Calculated properties

r2SCAN+rVV10 predicts that C24H28Cl4N4O4Pt [No. 2] has a 2p-projected electron count per N site in the occupied bands of 3.6, a normalized first moment of the occupied N 2p projected density of states about the VBM of -4.80 eV, a 1s-projected electron count per H site in the occupied bands of 0.7, a normalized first moment of the occupied H 1s projected density of states about the VBM of -4.91 eV, a 5d-projected electron count per Pt site in the occupied bands of 7.9 and a normalized first moment of the occupied Pt 5d projected density of states about the VBM of -3.51 eV. r2SCAN+rVV10 predicts that La4SbAs2 [Cmcm] has an incompressibility of 57 GPa. r²SCAN predicts that Zn5Ta4 [No. 139] has a R at λ = 450 nm of 49 %, a R at λ = 550 nm of 50 %, a R at λ = 633 nm of 49 % and a R at λ = 650 nm of 50 %. r²SCAN predicts that SrLi2P2O7 [No. 155] has an energy separation between the two highest valence bands of 0.00 eV. r²SCAN predicts that AuCu3Ba2 [No. 69] has a σ_abs/V for a small spherical nanoparticle in water at λ = 400–700 nm of 23 μm²/μm³ and a σ_abs/V for a small spherical nanoparticle in water at λ = 700–1350 nm of 8.2 μm²/μm³. r2SCAN+rVV10 predicts that Sn2Ag14Te9 [No. 2] has an electron effective mass of 0.20 m_0. r²SCAN predicts that SnY2La [No. 123] has a plasma energy ħω_p of 3.56 eV, a root mean square (RMS) electron velocity on the Fermi surface of 4.01 ×10⁵ m/s, a λ × ρ_0 of 16.1 ×10⁻¹⁶ Ω m², a lowest plasma frequency ω_p of 3.49 eV, a largest principal value of ω_p of 3.69 eV and a ρ_0λ along the best axis of 15.1 ×10⁻¹⁶ Ω m². DFT-LDA predicts that GaOs4 [No. 87] (remark: doubtful: it includes the strain energy of another functional's geometry) has an E_f of 0.3 eV per atom. r2SCAN with HSE06 band edges gives Fe_Mg in inverse spinel magnesium gallium oxide [No. 74] an E_ZPL (hole capture, initial charge 0) of 3.50 eV, a lattice relaxation energy for hole capture by the 0 charge state of 0.81 eV, an average vibrational quantum for hole capture by a center of charge 0 of 73 meV, a lower bound on the electron–phonon coupling strength (Huang–Rhys S) for hole capture at defect charge 0 of 11.1, a classical barrier height E_b for nonradiative h⁺ capture at q = 0 of 2.21 eV and a luminescence band maximum for radiative capture of a hole by the defect with charge 0 of 2.68 eV. r2SCAN+rVV10 gives Bi2AuPdBa [No. 11] an unscreened Drude plasma energy of 3.59 eV, a smallest eigenvalue of the unscreened plasma frequency tensor of 2.84 eV, a lowest bulk plasmon energy of 10.76 eV, a localised surface plasmon Q factor (−ε_1/ε_2) for 633 nm light of 0.05, a solar absorptance α_s (opaque) of 44 % and a fraction of daylight transmitted by a 10-nm-thick film of 35 %. r2SCAN+SOC predicts that RhZrP [No. 62] (remark: The undoped crystal's own electrons and holes change the coefficient by 10 μV/K or more up to 10²¹ per cm³ at 300 K, up to 10²¹ at 600 K and up to 10²¹ at 900 K, and the second set's often at heavier doping and lower temperature too. Those values, of which some even have their sign reversed, hang on the overlap, and on giving electrons and holes the same relaxation time. r2SCAN can close a real gap. HSE06 gives these bands no gap) has an undoped electrical conductivity over relaxation time along the c axis at 300 K of 19 ×10¹⁸ per Ω m s, an undoped electrical conductivity over relaxation time along the c axis at 600 K of 27 ×10¹⁸ per Ω m s and an undoped electrical conductivity over relaxation time along the c axis at 900 K of 34 ×10¹⁸ per Ω m s. r2SCAN+rVV10 predicts that Cs6TiS4 [P63mc] has an E_f of -1.3 eV per atom. PBEsol+DMFT gives ordered TiS0.5Se0.5Te [No. 5] (in the unit cell of Sn2SSeTe2) a max. long-lived d moment (PM state) of 0.000 μB and a largest instantaneous d-shell moment m_inst of 1.530 μB. r²SCAN predicts that HfTiNi [Cmcm] has a number of interstitial electrons per formula unit of 0.18. HSEsol gives TlAs3O8 [P-3] an electronic dielectric constant of 3.20, a wavenumber of the lowest optical phonon at the Γ point of 11 1/cm and a highest zone-centre phonon wavenumber with the longitudinal-optical (LO) correction of 1001 1/cm. GGA-PBEsol predicts that In4Ir3 [No. 166] has a lattice parameter a of 4.514 angstrom, a c of 21.79 angstrom, a density ρ of 13.42 g/cm³ and a mean distance to the closest neighbouring atom of 2.717 angstrom. GGA-PBEsol gives BiNa2LaS4 [No. 2] an electron effective mass of 0.90 m_0. r²SCAN predicts that zinc pyroarsenate [No. 12] has an incompressibility of 122 GPa. r2SCAN+U gives SrVAs2O8 [No. 12] a site-averaged V spin moment (incl. induced contributions) of 1 μB. HSE gives PdPbBr6 [No. 15] a calculated smallest direct band-gap energy E_g,dir of 1.82 eV and a calculated electronic band gap E_g with SOC included of 1.62 eV. r²SCAN gives Nb3NaN4 [No. 164] an E_f of -1.0 eV per atom. r²SCAN gives niobium monophosphide [No. 187] a colour parameter L* of 76, an a* of 0.00, a color parameter b* of 4 and a metric chroma C*_ab of 4. r²SCAN gives RuNb2 [No. 164] (4 GPa) a lowest zone-center optical phonon frequency (negative if imaginary) of 175.2 1/cm. r2SCAN+rVV10 with HSE06 band edges gives Ni_Sn in ordered CdSnSb0.5P1.5 [No. 5] an E(0/-) - E_VBM of 0.34 eV and an E_CBM - E(0/-) of 0.46 eV.